Simulation summary

When CoYGe in No. 129 (double counting: fixed, bands: r2scan, kelvin: 600) is calculated with r2SCAN+DMFT at 600 K with a fixed double counting, paramagnetic, with an assumed rate for phonons (remark: with mostly assumed scattering), the resistivity at 600 K by DMFT is 107 μΩ cm. We ran r2SCAN+DMFT at 600 K with a fixed double counting, paramagnetic, with an assumed rate for phonons on Co13Pr3B2 in No. 191 and found that its resistivity at 600 K by DMFT is 88 μΩ cm.